r2SCAN gives ErMn2 (Cmcm) a unit cell volume (Z = 8) of 466.8 Å³ and a volume per atom of 19.45 Å³. r2SCAN predicts that SrZn(CO3)2 (P-421m) has a cell volume V (Z = 2) of 266.8 Å³ and a volume per atom of 13.34 Å³.